Computed values

r²SCAN run on PdCu₃Ga₃ [#176] finished: colour CIELAB (L*) = 80, colour CIELAB (a*) = 0.00, colour CIELAB (b*) = -3, colour CIELAB (C*) = 3
r²SCAN run on NaCaBiO₃ [#15] finished: energy above hull = 39 meV/atom, cohesive energy = 4.35 eV/atom, density = 6.18 g/cm³, formation energy with spin-orbit coupling = -1.943 eV/atom
r²SCAN run on Ba₂BiRuO₆ [#225] (remark: has imaginary modes) finished: most imaginary phonon frequency = -87 cm-1, highest phonon frequency = 709 cm-1
r²SCAN run on La₃RuGa₃Ge₂ [#189] finished: bulk modulus = 74 GPa
r2SCAN+rVV10 run on BaAgPuS₃ [#63] finished: formation energy = -1.80 eV/atom
r2SCAN+rVV10 run on Sn₂BiTe [#141] finished: plasma frequency = 5.71 eV, rms Fermi velocity = 8.97 ×10⁵ m/s, resistivity times mean free path = 14.6 ×10⁻¹⁶ Ω m², lowest plasma frequency = 5.59 eV, highest plasma frequency = 5.96 eV, resistivity times mean free path along best axis = 13.6 ×10⁻¹⁶ Ω m²
HSE06 + SOC run on BrCl [Cmcm], electrons finished: Seebeck coefficient at 900 K (doping 1e+18 per cm³) = -846 μV/K, Seebeck coefficient at 900 K (doping 1e+19 per cm³) = -647 μV/K, Seebeck coefficient at 900 K (doping 1e+20 per cm³) = -449 μV/K, Seebeck coefficient at 900 K (doping 1e+21 per cm³) = -254 μV/K
r²SCAN run on K₂ReCl₂F₄ [#2] finished: net magnetic moment = 0.00 μB/atom
r2SCAN+rVV10 run on CsSbSe₂ [#14], (100)-oriented surface, CsSe-terminated, with Se beneath finished: tensile surface stress averaged over directions = 0.3 N/m
r²SCAN run on Ti₂Rh₂Au [#127] finished: plasma frequency = 3.77 eV, rms Fermi velocity = 3.61 ×10⁵ m/s, resistivity times mean free path = 13.6 ×10⁻¹⁶ Ω m², lowest plasma frequency = 3.56 eV, highest plasma frequency = 4.16 eV, resistivity times mean free path along best axis = 11.2 ×10⁻¹⁶ Ω m²
BEEF-vdW run on CdGa₄Bi₄O [#160] (remark: doubtful: it includes the strain energy of another functional's geometry) finished: formation energy = -0.14 eV/atom
r²SCAN run on Nb₂VPd [#123] finished: elastic constant (C11) = 247 GPa, elastic constant (C12) = 164 GPa, elastic constant (C13) = 164 GPa, elastic constant (C33) = 229 GPa, elastic constant (C44) = 24.0 GPa, elastic constant (C66) = 22.4 GPa